DFT results

Crystal; Symmetry; Functional; Result
BaMg9Zn3; C2/m; r²SCAN; C46 -0.1 GPa
Zr3GeN; Cmcm; r²SCAN; "C11 265 GPa; C12 124 GPa; C13 112 GPa; C22 234 GPa; C23 104 GPa; C33 324 GPa"
Rb5Au3O2; Pbam; r²SCAN+rVV10; "C44 10.0 GPa; C55 9.2 GPa; C66 20.0 GPa"
Co2Ni2Cu; P-3m1; r²SCAN; "C11 366 GPa; C12 151 GPa; C13 113 GPa; C33 380 GPa; C44 77.9 GPa; C14 27.8 GPa"
orthorhombic GeS2; Fdd2; r²SCAN+rVV10; "C11 55.8 GPa; C12 12.4 GPa; C13 19.5 GPa; C22 72.3 GPa; C23 7.4 GPa; C33 23.3 GPa"
Y2Au3Al4Si2; Cmmm; r²SCAN; "C11 165 GPa; C12 96.0 GPa; C13 78.2 GPa; C22 188 GPa; C23 85.2 GPa; C33 154 GPa"
Ti3Ru2Pt; P4/mmm; r²SCAN; "C11 324 GPa; C12 164 GPa; C13 172 GPa; C33 323 GPa; C44 79.3 GPa; C66 84.7 GPa"
SmPd2Si; Pnma; r²SCAN; "C11 178 GPa; C12 106 GPa; C13 98.6 GPa; C22 222 GPa; C23 93.2 GPa; C33 181 GPa"